First-principles data

formula  symmetry  method  remark  result
rhombohedral Ho₄Sr₃O₉  R32, #155  DFT-r2SCAN  -  unit-cell volume (hexagonal axes) 762.7 Å³; number of formula units Z 3; volume per atom 15.89 Å³
La3Mg7Pt4  C2/m  DFT-r2SCAN  -  unit-cell volume (Z = 2) 623.8 Å³
tetragonal HgSiO₃  I4̄, #82  r2SCAN0  -  unit-cell volume (Z = 8) 780.0 Å³; volume per atom 19.50 Å³
monoclinic TiHf  C2/m, #12  DFT-PBE  -  unit-cell volume 159.6 Å³; number of atoms in the cell 8; volume per atom 19.96 Å³
NbPd2  I4/mmm  DFT-HSE06  -  unit-cell volume 94.51 Å³; number of atoms in the cell 6
InAlSb2  R3m  DFT-PBEsol  -  unit-cell volume (hexagonal axes) 382.5 Å³; number of formula units Z 3
tetragonal Al₇Ru₅Mo  P4/nmm, #129  DFT-r2SCAN  -  unit-cell volume (26 atoms) 357.2 Å³
triclinic Ru₃YP₄  P1̄, #2  r2SCAN+rVV10  -  unit-cell volume (Z = 2) 247.2 Å³
LuV2  P6/mmm  MACE-MPA-0 (machine-learned potential)  doubtful: it relaxed to a cell whose proportions differ from the given one's by over 8%  unit-cell volume 56.02 Å³; number of atoms in the cell 3; volume per atom 18.67 Å³
orthorhombic MgCaSrPAs  Cmc2₁, #36  DFT-PBEsol  -  unit-cell volume (Z = 4) 506.4 Å³
rock-salt LaAs  Fm3̄m, #225  DFT-r2SCAN  -  unit-cell volume 238.0 Å³; number of formula units Z 4
Y2Sc2InN5  C2/m  PET-OMat-S (machine-learned potential)  -  unit-cell volume (Z = 2) 262.6 Å³
monoclinic Cu₄LaSi₂  P2/m, #10  PET-OMAD-S (machine-learned potential)  -  unit-cell volume (7 atoms) 105.4 Å³; volume per atom 15.06 Å³
tetragonal Mo₉Ge  I4₁/a, #88  DFT-r2SCAN  -  unit-cell volume (Z = 4) 618.8 Å³; volume per atom 15.47 Å³
CaAsP2  P-1  DFT-HSE06  -  unit-cell volume (8 atoms) 171.9 Å³
orthorhombic Zn₂Ag₂La  Fmmm, #69  r2SCAN-L  -  unit-cell volume (20 atoms) 420.2 Å³
monoclinic IrNiZn₂O₆  P2₁/c, #14  r2SCAN+U  -  unit-cell volume (Z = 2) 202.0 Å³
W4TiN5  P-6m2  MACE-MPA-0 (machine-learned potential)  -  unit-cell volume 98.36 Å³; number of atoms in the cell 10; volume per atom 9.836 Å³
alpha-Pt₁₂Si₅  -  DFT-r2SCAN  -  unit-cell volume 1008 Å³; number of formula units Z 4; volume per atom 14.82 Å³
zinc-blende HgO  -  DFT-PBE  -  unit-cell volume 149.2 Å³; number of formula units Z 4
Ge2Sn7C  R3m  PET-OMat-S (machine-learned potential)  -  unit-cell volume (hexagonal axes) 896.5 Å³; number of atoms in the cell 30
rhombohedral BiNaSe₂  R3̄m, #166  r2SCAN+rVV10  -  unit-cell volume (hexagonal axes, 12 atoms) 316.7 Å³
trigonal GaInSb₂  P3m1, #156  PBE+D3  -  unit-cell volume 129.8 Å³; number of formula units Z 1; volume per atom 32.45 Å³
rhombohedral ScY₂O₃N  R3m, #160  DFT-r2SCAN  -  unit-cell volume (hexagonal axes) 309.8 Å³; number of atoms in the cell 21
monoclinic SnAg₄Au  Pm, #6  PET-OMat-S (machine-learned potential)  -  unit-cell volume (Z = 1) 114.1 Å³
trigonal MgTlSbBr₆  P3̄1m, #162  SCAN+rVV10  doubtful: it relaxed to a cell whose proportions differ from the given one's by over 8%  unit-cell volume (Z = 2) 605.2 Å³; volume per atom 33.62 Å³
orthorhombic CoCaB₁₄  Imma, #74  DFT-r2SCAN  -  unit-cell volume 507.5 Å³; number of formula units Z 4
pyrochlore Ta₂Cd₂O₇  -  DFT-r2SCAN  -  unit-cell volume 1129 Å³; number of formula units Z 8
tetragonal Fe₂BaPSb  I4mm, #107  MACE-MPA-0 (machine-learned potential)  -  unit-cell volume 203.2 Å³; number of atoms in the cell 10; volume per atom 20.32 Å³
rhombohedral Y₂AsS  R3̄m, #166  DFT-r2SCAN  -  unit-cell volume (hexagonal axes, 12 atoms) 275.2 Å³
monoclinic VP₄  C2/c, #15  DFT-r2SCAN  -  unit-cell volume 331.2 Å³; number of atoms in the cell 20
monoclinic RbFrSe₄  C2/m, #12  SG4  -  unit-cell volume (12 atoms) 399.7 Å³